DFT results

1L-SrFI/1L-CdI₂ by HSE06 with r²SCAN's spin-orbit shift → theoretical Eg(CdI₂) 3.12 eV, theoretical Eg(SrFI) 5.42 eV
Sr₂AuGeSi₂ [No. 69] by DFT-r2SCAN → elastic tensor component C11 178 GPa, elastic tensor component C12 20.9 GPa, elastic tensor component C13 40.7 GPa, elastic tensor component C22 101 GPa, elastic tensor component C23 22.0 GPa, elastic tensor component C33 175 GPa